Calculated properties

| Crystal | Symmetry | Theory | Total magnetic moment [μB/formula unit] |
|---|---|---|---|
| Mn6VO8 | P-42m, tetragonal | r2SCAN+U | 1.00 |